{"formula": "MgCdTe2", "sg": "Pmc21, #26", "case": "n-type carriers", "xc": "HSE06 with spin–orbit coupling", "thermopower at 900 K for a doping level of 1e+18 cm⁻³ [uV/K]": -404, "thermopower at 900 K for a doping level of 1e+19 cm⁻³ [uV/K]": -216, "thermopower at 900 K for a doping level of 1e+20 cm⁻³ [uV/K]": -90}
{"formula": "CaPd2InGa", "sg": "P4/nmm", "xc": "DFT (r2SCAN)", "ρλ product along the least favorable axis [×10⁻¹⁶ Ω m²]": 17.5}
{"formula": "Fr3Na(O2)4", "sg": "I-42m, #121", "xc": "DFT (r2SCAN)", "E_hull [meV atom⁻¹]": 42, "crystal density [g/cm3]": 5.00, "formation energy with SOC [eV atom⁻¹]": -0.840}
{"formula": "Zr3Ir", "sg": "I-42m", "xc": "DFT (r2SCAN)", "imaginary dielectric function ε_2 (interband only) at 0.5 eV": 103, "imaginary dielectric function ε_2 (interband only) at 0.75 eV": 67, "imaginary dielectric function ε_2 (interband only) at 1 eV": 54, "imaginary dielectric function ε_2 (interband only) at 1.25 eV": 45, "imaginary dielectric function ε_2 (interband only) at 1.5 eV": 36, "imaginary dielectric function ε_2 (interband only) at 2 eV": 23}